First-principles data

DFT-PBEsol gives Ga2B3P5 (Imm2) a bulk elastic modulus of 123 GPa.